DFT results

Task: estimate the DFT-PBE result for monoclinic Li2Sb2Se3S (space group Pm, monoclinic).
Answer: volume of the unit cell 193.6 Å³ and number of atoms in the cell 8

Task: estimate the DFT-r2SCAN result for hexagonal Fe6GeTe3 (space group P63/m, hexagonal).
Answer: unit cell volume (20 atoms) 370.6 Å³

Q: What does PET-OMat-S (machine-learned potential) give for Ga8NAs4Sb3 (space group R3m)?
A: The unit cell volume (hexagonal axes, Z = 3) is 1182 Å³.

Task: estimate the DFT-PBEsol result for CdZnTeSe (space group R3m).
Answer: volume of the unit cell (hexagonal axes) 336.7 Å³, number of atoms in the cell 12 and volume per atom 28.05 Å³

Q: What does r²SCAN+rVV10 give for ThSiTe (space group P4/nmm)?
A: The cell volume (6 atoms) is 160.6 Å³.

Q: What does r²SCAN+D3(BJ) give for InSe (space group Cm)?
A: The conventional cell volume (Z = 4) is 236.4 Å³.

Task: estimate the r²SCAN+D3(BJ) result for GeGaSbSe (space group P3m1).
Answer: volume of the conventional unit cell (4 atoms) 109.1 Å³

Task: estimate the SevenNet-0+D3(BJ) (machine-learned potential) result for Sr6SnGeNF (space group F-43m).
Answer: volume of the conventional unit cell 1093 Å³ and number of formula units Z 4

Q: What does DFT-PBEsol give for Ti3WC4 (space group Pm-3m)?
A: The cell volume V is 79.27 Å³ and the number of formula units Z is 1.

Task: estimate the DFT-r2SCAN result for HfNiSi2 (space group Pmma).
Answer: cell volume V (8 atoms) 119.5 Å³

Q: What does DFT-r2SCAN give for hexagonal CaCeNi4Al2 (space group P-6m2, hexagonal)?
A: The cell volume V (Z = 1) is 138.4 Å³ and the volume per atom is 17.30 Å³.

Task: estimate the SevenNet-0 (machine-learned potential) result for triclinic Sn5Si3 (space group P1, triclinic).
Answer: cell volume V 218.9 Å³ and number of atoms in the cell 8

Task: estimate the DFT-PBEsol result for hexagonal Au2C (space group P63/mmc, hexagonal).
Answer: cell volume (Z = 2) 84.41 Å³ and volume per atom 14.07 Å³

Task: estimate the PET-MAD-S 1.6+D3(BJ) (machine-learned potential) result for Ge3SiO8 (space group C2).
Answer: unit cell volume 336.7 Å³ and number of atoms in the cell 24

Q: What does DFT-HSE06 give for FeSi-type ruthenium monosilicide (space group P213, cubic)?
A: The volume of the conventional unit cell is 102.7 Å³, the number of atoms in the cell is 8 and the volume per atom is 12.84 Å³.

Q: What does r²SCAN+rVV10 give for tetragonal Ni4AgSn2Sb (space group I4/mmm, tetragonal)?
A: The unit cell volume is 270.4 Å³ and the number of atoms in the cell is 16.